{"formula": "HgMn3SeTe3", "sg": "P3m1, #156", "case": "cell parameters taken from HgZn3SeTe3", "xc": "r²SCAN", "average nearest-neighbour interatomic distance [Å]": 2.618, "mean bond length between the Mn site and its 4 nearest neighbours [Å]": 2.628}
{"formula": "In2Te3", "sg": "Cmc21", "case": "+1% biaxial strain in the (001) plane, other dimensions held", "xc": "HSE06+D3", "average nearest-neighbour interatomic distance [Å]": 2.811, "shortest center-to-vertex distance in the Te coordination polyhedron [Å]": 2.749, "maximum distance from Te to its first-shell neighbors [Å]": 3.083}
{"formula": "RbUO3Cl", "sg": "P2_1/m, #11", "case": "uniaxial [100] strain of +3%, laterally clamped", "xc": "r²SCAN", "average nearest-neighbour interatomic distance [Å]": 2.261, "shortest center-to-vertex distance in the Rb coordination polyhedron [Å]": 2.916, "maximum distance from Rb to its first-shell neighbors [Å]": 3.737}
{"formula": "Ba2AgAuO4", "sg": "C2/m, #12", "case": "shear strain of +1.12% between the [100] and [001] directions", "xc": "HSE", "average nearest-neighbour interatomic distance [Å]": 2.179, "shortest center-to-vertex distance in the Ba coordination polyhedron [Å]": 2.700, "maximum distance from Ba to its first-shell neighbors [Å]": 2.754}
{"formula": "Fe2Si", "sg": "P-3m1, #164", "case": "+1% (0001) biaxial strain, out-of-plane dimension fixed", "xc": "GGA-PBEsol", "average nearest-neighbour interatomic distance [Å]": 2.373, "shortest center-to-vertex distance in the Fe coordination polyhedron [Å]": 2.365, "maximum distance from Fe to its first-shell neighbors [Å]": 2.424}
{"formula": "RbCdBiBr6", "sg": "P312, #149", "case": "cell parameters taken from CsCdBiBr6", "xc": "HSE", "average nearest-neighbour interatomic distance [Å]": 2.913, "mean bond length between the Rb site and its 6 nearest neighbours [Å]": 3.652}
{"formula": "TiNiCo4", "sg": "F-43m", "case": "on the lattice of TiIrCo4", "xc": "r²SCAN", "remark": "doubtful", "average nearest-neighbour interatomic distance [Å]": 2.475, "mean bond length between the Ni site and its 16 nearest neighbours [Å]": 2.777}
{"formula": "Au3GaSbBi", "sg": "P2_1/m, #11", "case": "cell parameters taken from Au3InSbBi", "xc": "GGA-PBEsol", "average nearest-neighbour interatomic distance [Å]": 2.717, "mean bond length between the Ga site and its 5 nearest neighbours [Å]": 2.680}
{"formula": "Ti5Rh4Al", "sg": "P4/mmm, #123", "case": "cell parameters taken from Ti5Mo4Al", "xc": "r²SCAN", "average nearest-neighbour interatomic distance [Å]": 2.727, "mean bond length between the Rh site and its 14 nearest neighbours [Å]": 2.912}
{"formula": "MgCu4P2", "sg": "P42/mnm", "case": "(001) surface, 5.6 Å film", "xc": "r²SCAN", "average nearest-neighbour interatomic distance [Å]": 2.292, "film thickness (nucleus to nucleus) [Å]": 4.255, "separation of the closest pair of atoms [Å]": 2.242}
{"formula": "RbNaMgO2 (001)", "sg": "C2/c, #15", "case": "4.6-Å-thick slab", "xc": "HSE", "average nearest-neighbour interatomic distance [Å]": 2.093, "film thickness (nucleus to nucleus) [Å]": 4.389, "separation of the closest pair of atoms [Å]": 1.840}
{"formula": "MgSc5Ni4 (101)", "sg": "P4/mmm, #123", "case": "12.4-Å-thick slab", "xc": "r²SCAN", "average nearest-neighbour interatomic distance [Å]": 2.670, "film thickness (nucleus to nucleus) [Å]": 11.69, "separation of the closest pair of atoms [Å]": 2.512}